Simulation summary

At the r²SCAN+U level, MgMnGa2O6 in R3, no. 146 shows an atomic volume of 9.6 Å3/atom.
At the PET-MAD-S 1.6 (machine-learned potential) level, Al3VO7 in R3m, no. 160 shows an atomic volume of 11.0 Å3/atom.
At the r2SCAN level, Y27ZnB53 in P-6m2, no. 187 shows an atomic volume of 12.3 Å3/atom.
At the r2SCAN level, CaAu7 in Fm-3m, no. 225 shows an atomic volume of 18.4 Å3/atom.